Calculated properties

We ran HSE06+SOC on Si0.03125Ge0.96875/Si0.28125Ge0.65625Sn0.0625 on Si0.375Ge0.625(001) and found that its electron barrier from the first layer into the second is -0.0952 eV, its hole barrier from the first layer into the second is 0.114 eV, its computed first layer's gap is 0.729 eV and its computed second layer's gap is 0.748 eV.

Experiment gives the interface of AlAs with GaAs a valence band offset of 0.56 eV (GaAs's edge is the higher, (001) face). Experiment gives the interface of GaAs with AlAs a conduction band offset of 0.29 eV (AlAs's edge is the higher, 300 K). When a GaAs/AlAs heterostructure (substrate: AlAs(110)) is calculated with HSE06+SOC, the electron barrier from the first layer into the second is 0.126 eV, the hole barrier from the first layer into the second is 0.600 eV, the computed first layer's gap is 1.27 eV and the computed second layer's gap is 1.99 eV.

When an InxAl1−xP (x = 0.125)/AlxGa1−xP (x = 0.25) heterostructure (substrate: GaP(001)) is calculated with HSE06+SOC, the electron barrier from the first layer into the second is 0.400 eV, the hole barrier from the first layer into the second is -0.267 eV, the computed first layer's gap is 2.093 eV and the computed second layer's gap is 2.226 eV.

We ran HSE06+SOC on an In0.8125Al0.1875As0.75Sb0.25/GaSb heterostructure (substrate: GaSb(001)) and found that its electron barrier from the first layer into the second is 0.613 eV, its hole barrier from the first layer into the second is -0.457 eV, its computed first layer's gap is 0.434 eV and its computed second layer's gap is 0.589 eV.

We ran HSE06+SOC on a Hg0.375Zn0.5Cd0.125Te/Hg0.375Cd0.625Se0.5625Te0.4375 heterostructure (substrate: CdTe(110)) and found that its electron barrier from the first layer into the second is -0.529 eV, its hole barrier from the first layer into the second is 0.232 eV, its computed first layer's gap is 0.553 eV and its computed second layer's gap is 0.257 eV.

We ran HSE06+SOC on GaSb/AlP0.0625Sb0.9375 on GaSb(001) and found that its electron barrier from the first layer into the second is 0.401 eV, its hole barrier from the first layer into the second is 0.501 eV, its computed first layer's gap is 0.589 eV and its computed second layer's gap is 1.491 eV.

When a ZnS0.1875Se0.4375Te0.375/ZnSe heterostructure (substrate: GaAs(001)) is calculated with HSE06+SOC, the electron barrier from the first layer into the second is -0.231 eV, the hole barrier from the first layer into the second is 0.586 eV, the computed first layer's gap is 1.964 eV and the computed second layer's gap is 2.318 eV.

When InAs/In0.125Al0.6875Ga0.1875As0.4375Sb0.5625 on InP(001) is calculated with HSE06+SOC, the electron barrier from the first layer into the second is 1.18 eV, the hole barrier from the first layer into the second is -0.0622 eV, the computed first layer's gap is 0.319 eV and the computed second layer's gap is 1.43 eV.

We ran HSE06+SOC on an InxAl1−xP (x = 0.125)/GaAs1−xPx (x = 0.3125) heterostructure (substrate: GaAs(001)) and found that its electron barrier from the first layer into the second is 0.357 eV, its hole barrier from the first layer into the second is -0.756 eV, its computed first layer's gap is 1.949 eV and its computed second layer's gap is 1.550 eV.

We ran HSE06+SOC on a Zn0.25Mg0.75S0.4375Te0.5625/Zn0.3125Mg0.6875Se0.0625Te0.9375 heterostructure (substrate: ZnTe(001)) and found that its electron barrier from the first layer into the second is 0.347 eV, its hole barrier from the first layer into the second is -0.395 eV, its computed first layer's gap is 2.54 eV and its computed second layer's gap is 2.49 eV.

When InAs0.625Sb0.375/Al0.1875Ga0.8125Sb on GaSb(001) is calculated with HSE06+SOC (remark: a layer has next to no gap), the electron barrier from the first layer into the second is 0.873 eV, the hole barrier from the first layer into the second is -0.095 eV, the computed first layer's gap is 0.022 eV and the computed second layer's gap is 0.800 eV.

We ran HSE06+SOC on an InxGa1−xP (x = 0.5625)/InxGa1−xP (x = 0.3125) heterostructure (substrate: GaAs(001)) and found that its electron barrier from the first layer into the second is 0.157 eV, its hole barrier from the first layer into the second is -0.032 eV, its computed first layer's gap is 1.835 eV and its computed second layer's gap is 1.960 eV.